Calculated properties

We ran r2SCAN+U on monoclinic H1 Ni1 O2 in Cm and found that its unit cell volume is 65.68 Å³, its number of atoms in the cell is 8 and its volume per atom is 8.210 Å³. When monoclinic Lu1 O2 in C2/m is calculated with r2SCAN+D4, the unit cell volume (Z = 4) is 144.3 Å³. When monoclinic B3 Ca5 F1 O9 in Cm is calculated with vdW-DF-cx, the unit cell volume (Z = 2) is 450.4 Å³. When tetragonal Cl6 Cu1 Ni1 Tl2 in I4/mmm is calculated with r2SCAN+U, the unit cell volume (20 atoms) is 466.8 Å³. We ran GGA-PBEsol on monoclinic Cl4 Rb2 Sn1 in C2/m and found that its unit cell volume is 433.2 Å³ and its number of atoms in the cell is 14. When Na2CoSnO4 in C2/m is calculated with PET-OMat-S (machine-learned potential), the unit cell volume is 189.0 Å³ and the number of atoms in the cell is 16. When cubic Tb1 Te1 in Fm-3m is calculated with r2SCAN meta-GGA, the unit cell volume is 234.7 Å³ and the number of formula units Z is 4. When orthorhombic Hf1 N5 Ti3 Zr1 in Imm2 is calculated with GGA-PBEsol, the unit cell volume is 206.2 Å³, the number of atoms in the cell is 20 and the volume per atom is 10.31 Å³.